{"formula": "Y2Ni3P4", "sg": "P-4m2", "xc": "GGA-PBEsol", "volume of the unit cell (Z = 1) [Å³]": 132.9}